DFT results

* orthorhombic MgAs₂O₅ (space group Cmcm, #63): PW91 volume of the conventional unit cell 403.6 Å³, number of formula units Z 4, volume per atom 12.61 Å³